At the GGA-PBE level, rhombohedral Hg₂STe [R3m] shows a unit cell volume (hexagonal axes) of 381.6 Å³ and a number of formula units Z of 3. At the PET-OMat-S+D3(BJ) (machine-learned potential) level, CdZn2SSe2 [Imm2] shows a unit cell volume of 281.1 Å³, a number of formula units Z of 2 and a volume per atom of 23.43 Å³. According to GGA-PBEsol, In5As4Sb [Imm2] has a unit cell volume of 587.9 Å³, a number of formula units Z of 2 and a volume per atom of 29.40 Å³. At the r2SCAN+rVV10 level, Lu5In3 [P63/mcm] shows a unit cell volume of 422.7 Å³ and a number of atoms in the cell of 16. At the rigid-ion Morse (force field) level, monoclinic Ba₂SiGeO₆ [P2₁] shows a unit cell volume of 341.5 Å³ and a number of formula units Z of 2. According to SCAN, cubic perovskite HgCsCl₃ has a unit cell volume of 149.8 Å³ and a number of formula units Z of 1. At the rVV10 level, orthorhombic CrCl₂I [Cmcm] (remark: not the ground state) shows a unit cell volume (16 atoms) of 449.3 Å³. At the HSE03 level, tetragonal Pt₉Co₂Mn [P4/mmm] shows a unit cell volume (Z = 1) of 177.4 Å³. At the rev-vdW-DF2 level, Li2CdSnBr6 [R3] shows a unit cell volume (hexagonal axes, 30 atoms) of 832.2 Å³ and a volume per atom of 27.74 Å³. According to r²SCAN, Sr4Ti3O10 [I4/mmm] has a unit cell volume of 429.1 Å³ and a number of formula units Z of 2. According to r²SCAN, triclinic Ti₁₉O₃₀ [P1] has a unit cell volume of 512.5 Å³ and a number of formula units Z of 1. According to vdW-DF-cx, TiNb2C2 [R-3m] has a unit cell volume (hexagonal axes) of 184.8 Å³ and a number of formula units Z of 3. According to GGA-PBEsol, tetragonal LiY₅S₈ [I4̄] has a unit cell volume of 546.9 Å³ and a number of formula units Z of 2. According to r2SCAN+U, MgTi(BO3)2 [R-3] has a unit cell volume (hexagonal axes, Z = 3) of 273.6 Å³. At the r2SCAN+rVV10 level, trigonal Mg₂CaSb₂ [P3̄m1] shows a unit cell volume of 140.5 Å³, a number of atoms in the cell of 5 and a volume per atom of 28.10 Å³. According to r²SCAN, orthorhombic In₂Ag₉Au [Cmmm] has a unit cell volume of 433.2 Å³ and a number of atoms in the cell of 24.